| Formula | Symmetry | System | Functional | Result |
|---|---|---|---|---|
| weberite-type Y3TaO7 | C222_1 | - | r2SCAN | energy above hull (E_hull) 0.0 meV per atom; cohesive energy per atom 7.37 eV/atom; volumetric mass density 6.35 g cm⁻³; energy of formation including the spin-orbit interaction -3.715 eV/atom |
| Cs2PbMnF6 | Fm-3m | - | HSE06 | calculated minimum direct band gap 5.02 eV; calculated band gap with SOC 4.05 eV |
| rhombohedral PdPbF6 | R-3 | +1% (0001) biaxial strain | G0W0+BSE | excitation energy of the lowest-lying bright excitonic state 4.558 eV |
| orthorhombic Sr3SnSe4 | Pmm2 | Mössbauer signal from 119Sn nuclei | r²SCAN+rVV10 | Sn isomer shift relative to CaSnO3 or SnO2 3.71 mm/s; quadrupolar splitting for Sn -0.49 mm/s; EFG Vzz (Sn) 5.84 ×10²¹ V/m²; asymmetry parameter of the electric field gradient at Sn 0.35 |